Q: What does r2SCAN give for K2Mg2AsBi (#99)?
A: The lowest ω_opt(Γ) (< 0 if imaginary) is 79.76 cm-1, the average lattice thermal conductivity at room temperature is 2.408 W/(m K), the basal-plane (⊥ c) lattice thermal conductivity at room temperature is 3.101 W/(m K), the lattice thermal conductivity in the c direction at room temperature is 1.020 W/(m K) and the average lattice thermal conductivity of the isotopically pure crystal at room temperature is 2.430 W/(m K).

Q: What does r2SCAN give for RuPd2NiSi4 (Pm)?
A: The formation enthalpy is -0.5 eV/atom.

Task: estimate the r2SCAN result for Hf2ZrTi3N6 (C2/m).
Answer: Fermi-level density of states g(EF) in the presence of SOC 0.38 per eV per atom and cohesive energy including spin-orbit coupling 6.91 eV/atom

Task: estimate the r²SCAN+rVV10 result for BaPd2Bi (#59).
Answer: modulus of rigidity (G) 15.6 GPa, Young's modulus E 42.3 GPa, transverse contraction ratio 0.36, D_calc 8.84 g/cc, bulk modulus B 48.2 GPa and universal elastic anisotropy index 1.4